Calculated properties

Q: What does r2SCAN give for cubic Cr6PdPtN2 [Fm-3m] (remark: doubtful: the cell and its end members may not have kept one structure)?
A: The energy relative to the composition-weighted average of Cr3PtN and Cr3PdN in their Pm-3m forms is -0.568 meV per atom.